First-principles data

* MgRh₆B₅ (C2/m): r²SCAN ρλ along the worst axis 33.9 ×10⁻¹⁶ Ω m²
* ScMoN₂ (R3̄m): r²SCAN ρλ along the worst axis 115 ×10⁻¹⁶ Ω m²
* V₄CoIr₅ (P4/mmm): r²SCAN ρλ along the worst axis 13.9 ×10⁻¹⁶ Ω m², charge-current spin polarization P_j 7 %
* ScAu₅Zn₆ (Immm): r²SCAN ρλ along the worst axis 20.7 ×10⁻¹⁶ Ω m²
* Ni₂PdPt₆ (C2/m): r²SCAN ρλ along the worst axis 16.8 ×10⁻¹⁶ Ω m²
* VMnCoIr (Pmmm): r²SCAN ρλ along the worst axis 18.0 ×10⁻¹⁶ Ω m², charge-current spin polarization P_j 62 %
* Ag4InP10 (R3m): r²SCAN ρλ along the worst axis 68.5 ×10⁻¹⁶ Ω m²
* Ni₁₂Zn₃Ga (P4/mmm): r²SCAN ρλ along the worst axis 12.7 ×10⁻¹⁶ Ω m², charge-current spin polarization P_j 22 %
* ThCo₂Sn₂ (P4/nmm): r²SCAN ρλ along the worst axis 34.5 ×10⁻¹⁶ Ω m²
* AgCuSe₄ (P2/c): r²SCAN ρλ along the worst axis 302 ×10⁻¹⁶ Ω m²
* La₂Co₂Ni₁₅ (R3̄m): r²SCAN ρλ along the worst axis 17.5 ×10⁻¹⁶ Ω m², charge-current spin polarization P_j 54 %
* ordered Mg₁.₅Zn₀.₅Pd (P4/mmm): r²SCAN ρλ along the worst axis 12.0 ×10⁻¹⁶ Ω m²
* YPtAuZn (R3m): r²SCAN ρλ along the worst axis 19.1 ×10⁻¹⁶ Ω m²
* Y₂TaIr₄Ge₃ (P4̄m2): r²SCAN ρλ along the worst axis 68.6 ×10⁻¹⁶ Ω m²
* CoZr3S6 (R-3): r²SCAN ρλ along the worst axis 106 ×10⁻¹⁶ Ω m², charge-current spin polarization P_j -12 %
* Cu₄AuZn (P2₁/m): r²SCAN ρλ along the worst axis 10.7 ×10⁻¹⁶ Ω m²